DFT results

orthorhombic La2YMn3P3O3 (Pmmn) by r2SCAN -> volume of the conventional unit cell (24 atoms) 421.7 Å³
RuWCN (Pmn21) by PET-MAD-S 1.6 (machine-learned potential) -> volume of the conventional unit cell 82.95 Å³, number of formula units Z 2